DFT results

| crystal | space group | theory | result |
|---|---|---|---|
| HgZn2SSe2 | Imm2, No. 44 | DFT-PBEsol | volume of the unit cell 278.8 Å³; number of atoms in the cell 12; volume per atom 23.23 Å³ |
| KCeON | R3m, No. 160 | DFT (r2SCAN) | volume of the unit cell (hexagonal axes, Z = 3) 213.8 Å³; volume per atom 17.82 Å³ |
| intermetallic Ti3V3MoCo | R-3, No. 148 | hybrid DFT (HSE06) | cell volume V (hexagonal axes, 48 atoms) 685.6 Å³; volume per atom 14.28 Å³ |
| Nb8C4Cl7 | P3m1, No. 156 | r2SCAN+rVV10 | volume of the unit cell (Z = 1) 328.3 Å³; volume per atom 17.28 Å³ |
| cadmium chloride (CdCl2) | R-3m, No. 166 | PBE+D3(BJ) | unit-cell volume (hexagonal axes) 225.1 Å³; number of atoms in the cell 9; volume per atom 25.01 Å³ |
| intermetallic Pt4CoCuAl6 | I4/mmm, No. 139 | DFT (r2SCAN) | volume of the conventional unit cell 327.6 Å³; number of formula units Z 2; volume per atom 13.65 Å³ |
| intermetallic Ta4CuAgAl6 | C2/m, No. 12 | SOGGA | unit cell volume 374.8 Å³; number of atoms in the cell 24 |
| wurtzite AlN | - | LAK | cell volume V (Z = 2) 41.87 Å³ |
| rock-salt PbTe | - | LAK | unit cell volume 302.4 Å³; number of atoms in the cell 8; volume per atom 37.80 Å³ |
| Zn3TeSe2O4 | P1, No. 1 | r2SCAN+rVV10 | unit-cell volume 1198 Å³; number of formula units Z 7; volume per atom 17.12 Å³ |
| intermetallic WGa2 | Cmcm, No. 63 | MS-B86bl | volume of the unit cell (12 atoms) 180.0 Å³; volume per atom 15.00 Å³ |
| intermetallic TiCd2 | P6/mmm, No. 191 | rSCAN | volume of the conventional unit cell (Z = 1) 59.22 Å³; volume per atom 19.74 Å³ |
| intermetallic BaMgAu2Zn | I-4m2, No. 119 | r2SCAN+SOC | volume of the unit cell 236.8 Å³; number of formula units Z 2; volume per atom 23.68 Å³ |
| intermetallic Ag3Au3Sn2 | P-6m2, No. 187 | DFT-PBEsol | cell volume V 147.3 Å³; number of formula units Z 1; volume per atom 18.41 Å³ |
| Be4SO3 | Amm2, No. 38 | DFT-PBEsol | unit-cell volume 141.4 Å³; number of formula units Z 2; volume per atom 8.835 Å³ |
| PrPd2Au4 | I4/mmm | DFT (r2SCAN) | unit cell volume (Z = 2) 265.6 Å³; volume per atom 18.97 Å³ |
| thulium europium zinc germanide (TmEu2Zn4Ge4) | Immm, No. 71 | PBE+U | cell volume V (22 atoms) 451.2 Å³ |
| In2BiSbS2 | Cm, No. 8 | PET-OMat-S+D3(BJ) (machine-learned potential) | unit cell volume 340.8 Å³; number of formula units Z 2 |
| RbOCN | Cmc21, No. 36 | DFT (r2SCAN) | cell volume (16 atoms) 304.2 Å³ |
| RbLiGeF6 | P312 | PET-MAD-S 1.6 (machine-learned potential) | unit cell volume (Z = 1) 138.3 Å³ |
| intermetallic TaVMo3 | Cmcm, No. 63 | DFT (r2SCAN) | unit cell volume 310.6 Å³; number of atoms in the cell 20 |
| cesium magnesium phosphide (CsMg4P3) | P4/mmm, No. 123 | DFT (r2SCAN) | unit cell volume (Z = 1) 202.1 Å³ |
| In3As2Sb | P3m1 | DFT (LDA) | unit-cell volume (Z = 1) 177.8 Å³ |
| Cu16MnB15S32 | P-4, No. 81 | r2SCANh | conventional cell volume (Z = 1) 919.0 Å³ |
| rhombohedral PrAlO3 | - | r2SCANh | unit cell volume (hexagonal axes, 30 atoms) 320.4 Å³ |
| Ba2SrTi3O9 | P4/mmm | rigid-ion Morse (force field) | unit cell volume (15 atoms) 188.6 Å³ |
| intermetallic NiAgCu2 | P2/m, No. 10 | DFT-PBEsol | unit cell volume 49.99 Å³; number of atoms in the cell 4 |
| W2Mo5 | C2/m | DFT-PBE | unit cell volume (14 atoms) 222.4 Å³ |
| SmNi2Si3 | P6/mmm | DFT-PBEsol | unit cell volume 85.02 Å³; number of formula units Z 1 |
| intermetallic Ni2Ag2In5Bi | P3m1, No. 156 | hybrid DFT (HSE06) | volume of the conventional unit cell 211.3 Å³; number of atoms in the cell 10 |
| InVP2I2 | Pm, No. 6 | PBE+D3(BJ) | unit cell volume 149.1 Å³; number of formula units Z 1 |
| Cd3Hg5S7Se | P3m1, No. 156 | DFT (LDA) | volume of the unit cell 390.6 Å³; number of atoms in the cell 16; volume per atom 24.41 Å³ |